{"compound": "YCrO4", "space_group": "I41/amd, no. 141", "method": "GGA-PBE", "Cr spin moment [Bohr magnetons]": 0.74}
{"compound": "CrF2", "space_group": "P21/c", "method": "SCAN", "Cr spin moment [Bohr magnetons]": 3.07, "expt.": "ordered moment = 3.96 μB (distorted rutile, for Cr)"}
{"compound": "Cr3Si", "space_group": "Pm-3n, no. 223", "method": "vdW-DF3-opt2", "Cr spin moment [Bohr magnetons]": 0.00}
{"compound": "CrCl2", "space_group": "Pnnm, no. 58", "method": "B3LYP", "Cr spin moment [Bohr magnetons]": 3.44, "expt.": "ordered moment = 3.86 μB (distorted rutile, for Cr)"}
{"compound": "Cr2N", "space_group": "P-31m", "method": "BEEF-vdW", "Cr spin moment [Bohr magnetons]": 1.35}